Computed values

r2SCAN meta-GGA gives Pd5Al3 (I4/mmm) a unit-cell volume of 229.4 Å³ and a number of atoms in the cell of 16. SevenNet-l3i5 (machine-learned potential) predicts that Sn₂TiSiO₈ (I4̄m2) has a unit-cell volume (24 atoms) of 280.8 Å³. HSE06 hybrid DFT predicts that Lu2TeS (R-3m) has a unit-cell volume (hexagonal axes) of 279.3 Å³ and a number of formula units Z of 3. PET-MAD-S 1.6 (machine-learned potential) gives Cs2KSc3Te6 (C2/m) a unit-cell volume (Z = 2) of 842.0 Å³.